We ran r2SCAN+U on Na3CrCl6 (space group P-31c) (remark: without LO-TO splitting) and found that its highest-frequency Γ mode without LO–TO splitting is 350 cm-1.
We ran r2SCAN on LaPtGe2 (space group Immm) and found that its magnetic moment per atom is 0.0 Bohr magnetons per atom.
When CuSi$_{2}$N$_{3}$ (space group Imm2) (temperature: 300) is calculated with r2SCAN, the average lattice thermal conductivity κ$_{L}$ at 300 K without isotope scattering (Boltzmann transport equation, r2SCAN) is 22.95 W/m·K, the r2SCAN BTE 4ph share of heat-carrying phonon scattering at T = 300 K is 15.4 % and the phonon mean free path at 50% cumulative lattice thermal conductivity at 300 K (BTE, r2SCAN) is 109.7 nm.
When Sc$_{3}$Te$_{4}$ (space group Cmmm) is calculated with r2SCAN+rVV10 (remark: metallic, and in good metals electrons carry most of the heat), the ratio of bulk to shear moduli (K/G) is 1.50, the longitudinal wave velocity is 4.28 km/s, the S-wave velocity V$_{S}$ is 2.54 km/s, the average speed of sound is 2.81 km/s, the Debye temperature is 276 K and the minimum lattice contribution to the thermal conductivity is 0.56 W/m·K.
We ran r2SCAN + SOC on ZrCo$_{4}$Si$_{2}$ (space group P4$_{2}$/mnm) and found that its m$_{orb}$(Co) for M ∥ c is 0.065 μB and its m$_{L}$(Co) with spins along the a direction is 0.058 μB.
We ran r2SCAN+rVV10 on C$_{14}$H$_{10}$BrNO$_{2}$ (space group Cc) and found that its absolute value of eQV_zz/h at the bromine nucleus is 554 MHz and its position of the highest-frequency peak in the bromine NQR spectrum is 277 MHz.
We ran r2SCAN+rVV10 on K$_{6}$HgS$_{4}$ (space group P6$_{3}$mc) and found that its compression modulus is 25 GPa.
We ran r2SCAN shifted to the HSE06 gap + SOC on CsRbAgBi (space group Ama2) and found that its long-wavelength index of refraction is 2.79, its high-frequency dielectric constant is 7.81, its refractive index at 589 nm is 3.63, its static electronic birefringence is 0.499, its birefringence at 589 nm is 1.398 and its energy at which direct absorption first reaches 1 per micrometre is 1.54 eV.